First-principles data

* orthorhombic GaFe2Y2Ge2Si (Amm2): DFT (r2SCAN) bulk modulus 105 GPa
* orthorhombic Pd3S (Cmcm), CB electrons: r²SCAN with spin–orbit coupling (remark: The undoped crystal's own electrons and holes change the coefficient by 10 μV/K or more up to 10²¹ per cm³ at 300 K, up to 10²¹ at 600 K and up to 10²¹ at 900 K, and the second set's often at heavier doping and lower temperature too. Those values, of which some even have their sign reversed, hang on the overlap, and on giving electrons and holes the same relaxation time. r2SCAN can close a real gap. HSE06 gives these bands no gap) Seebeck coefficient at 600 K (doping 1e+18 per cm³) -6 μV/K, Seebeck coefficient at 600 K (doping 1e+19 per cm³) -6 μV/K, Seebeck coefficient at 600 K (doping 1e+20 per cm³) -8 μV/K, Seebeck coefficient at 600 K (doping 1e+21 per cm³) -20 μV/K